DFT results

When AgAsTeO6 (space group P-31c) (at 600 K) is calculated with r2SCAN meta-GGA, the lattice thermal conductivity κL of an individual 100 nm crystallite along the a axis is 2.9 W/m-K, the intragranular κ_lat along the b axis (grain size 100 nm) is 2.9 W/m-K and the intragranular κ_lat along the c axis (grain size 100 nm) is 0.57 W/m-K.
When ZrRu3B2 (space group P6/mmm) is calculated with r2SCAN meta-GGA, the imaginary part of the interband dielectric function at 3 eV is 20 and the imaginary part of the interband dielectric function at 5 eV is 9.4.
We ran HSE06+SOC on InP/Zn0.5625Mg0.4375S0.4375Te0.5625 on InP(110) and found that its valence band step from Zn0.5625Mg0.4375S0.4375Te0.5625 to InP is 0.219 eV, its calculated band gap Eg of InP is 1.384 eV and its calculated band gap Eg of Zn0.5625Mg0.4375S0.4375Te0.5625 is 2.311 eV.
When 3R-WS2 is calculated with vdW-DF-cx, the ρ is 7.75 g/cc and the ΔE vs. competing phases is -906 meV/atom. As measured, WS2 (R3m) has a density of 7.73 g/cm³ (3R).